crystal; symmetry; theory; result
LaGeTeO₆; P312, trigonal; r2SCAN; "unit cell volume 123.3 Å³; number of formula units Z 1"
MoSeTe; Cm, monoclinic; PET-OMat-S+D3(BJ) (machine-learned potential); "cell volume V 530.6 Å³; number of formula units Z 8; volume per atom 22.11 Å³"
intermetallic Y₁₁Sc₂Ni₆; Cm, monoclinic; r2SCAN; "volume of the unit cell 935.6 Å³; number of formula units Z 2; volume per atom 24.62 Å³"
barium magnesium fluoride (Ba₂MgF₆); P3̄m1, trigonal; WC; "volume of the conventional unit cell 127.2 Å³; number of atoms in the cell 9"
K2TeBr2Cl4; I4/m; r²SCAN+rVV10; "unit cell volume 532.3 Å³; number of formula units Z 2; volume per atom 29.57 Å³"
strontium cobalt nitride (Sr₃CoN₃); P6₃/m, hexagonal; r2SCAN; cell volume (Z = 2) 264.7 Å³
NaMoSiO₅; C2/c, monoclinic; r²SCAN+U; "cell volume (Z = 4) 381.1 Å³; volume per atom 11.91 Å³"
tin silicide (SnSi₂); P3m1, trigonal; GFN1-xTB (tight binding); "unit-cell volume 304.9 Å³; number of atoms in the cell 12; volume per atom 25.41 Å³"
barium yttrium indium oxide (Ba₃YIn₂O₄); P4̄2m, tetragonal; r2SCAN; cell volume (40 atoms) 919.2 Å³
Ba2V4Te3O18; C2/c; PBEsol; "conventional cell volume (108 atoms) 1615 Å³; volume per atom 14.95 Å³"
intermetallic Sc₃MoCo₄; P4/mmm, tetragonal; r2SCAN; "conventional cell volume (8 atoms) 120.1 Å³; volume per atom 15.02 Å³"
YMo2N3; P-62m; r2SCAN; "unit-cell volume 882.0 Å³; number of formula units Z 12"